Crystal & Symmetry & Method & Remark & Result \\
\hline
CrF$_6$Zn$_2$ & No. 14 & r2SCAN+U & - & total spin moment per formula unit 4.00 μB \\
GaPt$_2$Y & No. 63 & r2SCAN meta-GGA & - & net magnetic moment 0.00 μB/formula unit \\
Na$_2$NdO$_{15}$P$_5$ & No. 9 & r2SCAN meta-GGA & 4f moments left out & total magnetic moment 0.00 μB per formula unit \\
FeCl2 & P42/mnm & DFT (PBE) & not the ground state & magnetic moment 4.00 μB per formula unit \\
MoPb$_4$Sn$_{11}$Te$_{16}$ & No. 139 & r2SCAN+rVV10 & - & magnetic moment per formula unit 2.00 μB \\
BaI$_6$ & No. 124 & DFT (PBE) & - & net moment 0.00 μB/formula unit \\
AcAuSn & No. 216 & r2SCAN meta-GGA & - & net magnetic moment 0.00 μB/formula unit \\
CsIr$_2$Si$_7$Sr$_2$ & No. 63 & r2SCAN meta-GGA & - & net magnetisation per formula unit 0.00 Bohr magnetons \\
Re$_2$S$_3$Se & No. 156 & rev-vdW-DF2 & - & total magnetic moment 0.21 μB per formula unit \\
Au$_4$Ca$_3$ & No. 148 & r2SCAN meta-GGA & - & magnetic moment per formula unit 0.00 μB \\
O$_7$Ti$_2$V$_2$ & No. 2 & DFT (PBEsol) & other calculations of this phase find no net moment & magnetic moment 4.00 μB per formula unit \\
Ruddlesden–Popper Al$_2$Nd$_2$O$_7$Sr & - & r2SCAN meta-GGA & 4f moments left out & magnetic moment 0.00 μB per formula unit \\
AgInMg$_2$Te$_4$ & No. 31 & r2SCAN meta-GGA & - & total magnetic moment 0.00 μB per formula unit \\
CrFe$_2$O$_6$Ru & No. 146 & r2SCAN+U & - & net magnetisation per formula unit 4.0 Bohr magnetons \\
MoF5 & C2/m & revPBE & it relaxed far from the starting structure & total spin moment 0.00 μB/formula unit \\
CdMg$_4$Te$_5$ & No. 156 & r2SCAN+rVV10 & - & net moment 0.00 μB/formula unit \\
C49 Si$_2$Ti & No. 63 & r2SCAN meta-GGA & - & magnetic moment per formula unit 0.00 μB \\
InPdPrPt & No. 186 & DFT (PBEsol) & another spin order may be lower & total magnetic moment per formula unit 2.20 μB \\
KI2O5F & P21 & r2SCAN+rVV10 & - & total spin moment 0.00 μB/formula unit \\
Ti3Te & Pm-3n & r2SCAN+rVV10 & the magnetic order is undecided & total magnetic moment 1.38 μB/formula unit \\
Br$_8$CsPuZn$_2$ & No. 148 & r2SCAN+U & - & total magnetic moment 5.00 μB/formula unit \\
AlS$_3$Ti & No. 13 & r2SCAN+rVV10 & - & magnetic moment per formula unit 0.1 μB \\
ClF$_2$GeLi & No. 11 & r2SCAN+rVV10 & - & total magnetic moment 0.00 μB per formula unit \\
NiPd$_4$ & No. 139 & r2SCAN meta-GGA & doubtful: two programs disagree under PBEsol & magnetic moment 2.30 μB per formula unit \\